With hybrid DFT (HSE06), we obtain for GeMo3Si5(010) in #44 (film thickness 14.4 Å) an average DOS within approximately ±0.2 eV of the Fermi level of 0.281 states/eV per atom.